Calculations on CuAg3Ge2S6 (space group P1) with DFT (PBEsol) yield a volume of the conventional unit cell (Z = 1) of 247.5 Å³.
With HSEsol, we obtain for Pd3Pt3Ag2 (space group P2/m) a unit cell volume of 120.1 Å³, a number of atoms in the cell of 8 and a volume per atom of 15.01 Å³.
With MACE-MPA-0 (machine-learned potential), we obtain for PbCdSn2Se4 (space group Pmmm) a unit cell volume of 217.6 Å³ and a number of atoms in the cell of 8.
Calculations on Ba3MoN3H (space group P-6m2) with HSE06 hybrid DFT yield a volume of the unit cell (Z = 1) of 158.7 Å³ and a volume per atom of 19.84 Å³.
Calculations on Cr2Co5Ni4 (space group C2/m) with r2SCAN meta-GGA yield a cell volume V of 244.6 Å³ and a number of atoms in the cell of 22.
Calculations on SrZnSbF (space group P4/nmm) with SevenNet-0+D3(BJ) (machine-learned potential) yield a volume of the conventional unit cell of 172.7 Å³ and a number of atoms in the cell of 8.
With DFT (PBEsol), we obtain for CV2 (space group P-3m1) a cell volume V (Z = 1) of 31.76 Å³.
Calculations on Eu2O2Br (space group C2/m) with r2SCAN+rVV10 yield a volume of the conventional unit cell of 406.4 Å³, a number of atoms in the cell of 20 and a volume per atom of 20.32 Å³.
With DFT (PBEsol), we obtain for Hg2PbSn (space group Cmmm) a cell volume (8 atoms) of 207.8 Å³.
Calculations on nickel hydride (space group P63/mmc) with r2SCAN meta-GGA yield a unit-cell volume of 24.88 Å³, a number of formula units Z of 2 and a volume per atom of 6.220 Å³.
With DFT-LDA, we obtain for NbIr4Al (space group F-43m) a unit cell volume (24 atoms) of 374.3 Å³ and a volume per atom of 15.60 Å³.
With r2SCAN meta-GGA, we obtain for Au4In7Sb (space group Amm2) a cell volume V of 578.8 Å³, a number of atoms in the cell of 24 and a volume per atom of 24.11 Å³.
With r2SCAN meta-GGA, we obtain for Bi5NiPd10Te7 (space group Cm) a cell volume of 1035 Å³ and a number of atoms in the cell of 46.
With r2SCAN meta-GGA, we obtain for Cd5MgS4Te2 (space group P3m1) a unit cell volume of 335.7 Å³ and a number of formula units Z of 1.
Calculations on Y6GeTe3Se2 (space group C2/m) with HSE06 hybrid DFT yield a conventional cell volume of 640.4 Å³, a number of formula units Z of 2 and a volume per atom of 26.68 Å³.
Calculations on aluminum antimonate (space group P3121) with DFT (PBE) yield a volume of the unit cell (18 atoms) of 294.7 Å³.